Calculated properties

Calculations on BeHBO3 [P2_1] with r2SCAN yield a total magnetic moment per formula unit of 0.00 μB.

Calculations on Ti2Ni21B6 [Fm-3m] with PBE yield a total magnetic moment of 0.00 μB per formula unit.

Calculations on YbCuSb [P63/mmc] with r2SCAN yield a total spin moment per formula unit of 0.00 μB.

Calculations on Zr5CrSb9 [P4/n] with PBE yield a total magnetic moment per formula unit of 0.00 μB.

With r²SCAN+U+rVV10, we obtain for Tl2MnCl2F2 [I4/mmm] a total spin moment of 0.00 μB/formula unit.

With r²SCAN+rVV10, we obtain for PbYCl5 [P-1] a magnetic moment of 0.00 μB/formula unit.

With MS-B86bl, we obtain for AlB2-type USi2 (remark: other calculations of this phase find no net moment) a net moment per formula unit of 1.79 μB.

With r2SCAN, we obtain for YPt2O4 [I41/a] a net moment per formula unit of 0.00 μB.

Calculations on TlReO4 [I-42m] with r2SCAN yield a magnetic moment of 0.00 μB per formula unit.

Calculations on orthorhombic La4Ni3O10 [Cmce] with r²SCAN+U yield a magnetic moment per formula unit of 4.00 μB.

With LDA+U, we obtain for CuMoP2S6 [C2] (remark: another spin order may be lower) a magnetic moment of 2.98 μB/formula unit.

With r2SCAN, we obtain for Cu3RhF9 [Cc] a magnetic moment per formula unit of 0.00 μB.

Calculations on ZrFePt2 [C2/m] with HSE06 (remark: another spin order may be lower) yield a total spin moment per formula unit of 2.48 μB.

With r2SCAN, we obtain for RbNa2BN2 [Immm] a net magnetic moment of 0.00 μB per formula unit.

Calculations on Ag2Zn2O5 [P-3m1] with r2SCAN yield a total magnetic moment of 0.00 μB per formula unit.

With r²SCAN+U, we obtain for Sr2CoO3Cl [P2/c] a magnetic moment per formula unit of 0.00 μB.

With r²SCAN+rVV10, we obtain for Mn5S8 [C2/m] (remark: the magnetic order is undecided) a net moment per formula unit of 6.64 μB.

Calculations on K2BiNi2V3O12 [I4_1/acd] with r²SCAN+U yield a total spin moment of 0.00 μB/formula unit.

With r2SCAN, we obtain for GdNi2 [Fd-3m] a magnetic moment of 7.06 μB/formula unit.

With r2SCAN, we obtain for Ba4Ca2LaAgHf8O24 [Pm] a total spin moment per formula unit of 0.00 μB.

With vdW-DF3-opt2, we obtain for InOI [Pmmn] a total spin moment per formula unit of 0.00 μB.

With HSE06, we obtain for ZrNbVN3 [P6_322] (remark: another spin order may be lower) a magnetic moment of 0.89 μB/formula unit.

Calculations on Fe4CoSe8 [C2/m] with HISS (remark: another spin order may be lower) yield a total spin moment of 11.00 μB/formula unit.

Calculations on Na2SnCl6 [R3] with r²SCAN+rVV10 yield a net moment per formula unit of 0.00 μB.